Computed values

Ag₄SeF₂ [P2₁/m] was studied in r2SCAN, where its unit cell volume (14 atoms) equals 245.3 Å³ and its volume per atom equals 17.52 Å³. ScGaAlInO₆ [R3] was studied in r2SCAN, where its unit cell volume (hexagonal axes) equals 312.1 Å³ and its number of atoms in the cell equals 30. Within r2SCAN, CaTi5Ag [P6/mmm] is found to have a unit cell volume of 276.9 Å³ and a number of atoms in the cell of 14. kawazulite (Bi₂SeTe₂) was studied in r2SCAN+D3(BJ), where its unit cell volume (hexagonal axes, Z = 3) equals 494.1 Å³ and its volume per atom equals 32.94 Å³. Within PBEsol, GaAl₄P₂As₃ [Imm2] is found to have a unit cell volume (20 atoms) of 436.9 Å³. MnSi [F4̄3m] was studied in PBE, where its unit cell volume equals 159.0 Å³, its number of atoms in the cell equals 8 and its volume per atom equals 19.88 Å³. Within PBEsol, Ti₅Ge₂Si₃ [P2/m] is found to have a unit cell volume of 145.6 Å³, a number of atoms in the cell of 10 and a volume per atom of 14.56 Å³. Within HSE06, WCo2Ga [P4/mmm] is found to have a unit cell volume (4 atoms) of 47.98 Å³.